Within r2SCAN, against HSE06's band edges, Pd on Cu's site in Cu2ZnSiTeSe3 in Cm is found to have an acceptor ionization energy of 0.94 eV, a deepest defect level measured from the nearest band edge of 0.40 eV, a defect PL peak position of 0.58 eV and a classical capture barrier height in the configuration coordinate diagram of 0.23 eV. Within r2SCAN+rVV10, against HSE06's band edges, a Cu-on-Mg substitution in NiAs-type MgTe is found to have an acceptor ionization energy of 0.51 eV, a deepest defect level measured from the nearest band edge of 0.51 eV, a defect PL peak position of 0.58 eV and a classical capture barrier height in the configuration coordinate diagram of 0.20 eV. As on Se's site in Cd2TeSe in P-4m2 was studied in r2SCAN+rVV10, against HSE06's band edges, where its acceptor ionization energy equals 0.55 eV, its deepest defect level measured from the nearest band edge equals 0.55 eV, its defect PL peak position equals 0.56 eV and its classical capture barrier height in the configuration coordinate diagram equals 0.32 eV. Within r2SCAN, against HSE06's band edges, In on Si's site in Be2SnSiAs4 in I-4 is found to have an acceptor ionization energy of 0.04 eV and a deepest defect level measured from the nearest band edge of 0.04 eV. Mn on Ti's site in TiV2O7 in Pa-3 was studied in r2SCAN, against HSE06's band edges, where its acceptor ionization energy equals 2.67 eV, its defect PL peak position equals 1.86 eV and its classical capture barrier height in the configuration coordinate diagram equals 1.06 eV. Cd on Al's site in Al2GeTe in I-42d was studied in r2SCAN+rVV10, against HSE06's band edges, where its acceptor ionization energy equals 0.52 eV and its deepest defect level measured from the nearest band edge equals 0.52 eV. Within r2SCAN, against HSE06's band edges, Zn on Bi's site in Bi2Al4O9 in Pbam is found to have an acceptor ionization energy of 0.99 eV and a deepest defect level measured from the nearest band edge of 0.99 eV. A Ge-on-Sb substitution in monoclinic Sn2Cd2SbAs3 in C2, #5 was studied in a hydrogen-like model (on r2SCAN+rVV10's band mass) (remark: a hydrogen-like estimate), where its acceptor ionization energy equals 0.10 eV and its deepest defect level measured from the nearest band edge equals 0.09 eV. A Lu-on-Bi substitution in orthorhombic Bi4O4Se3 in Amm2, #38 was studied in r2SCAN, against HSE06's band edges, where its acceptor ionization energy equals 0.91 eV, its deepest defect level measured from the nearest band edge equals 0.32 eV, its defect PL peak position equals 0.15 eV and its classical capture barrier height in the configuration coordinate diagram equals 0.01 eV. N in an interstitial position in triclinic CuGe12Si16P3 in P1, #1 was studied in a hydrogen-like model (on r2SCAN's band mass) (remark: a hydrogen-like estimate), where its acceptor ionization energy equals 0.03 eV and its deepest defect level measured from the nearest band edge equals 0.03 eV. Sb on Te's site in Mg2HgTe3 in Cmc21 was studied in r2SCAN+rVV10, against HSE06's band edges, where its acceptor ionization energy equals 0.74 eV, its deepest defect level measured from the nearest band edge equals 0.74 eV, its peak position of the acceptor luminescence band equals 1.14 eV and its classical capture barrier height in the configuration coordinate diagram equals 1.03 eV.